First-principles data

Calculations on a-Al0.54Ba0.25Si0.16Sr0.05O1.187N0.162 with r2SCAN+rVV10 (remark: a learned potential made the glass) yield a volumetric mass density of 3.73 g/cm³.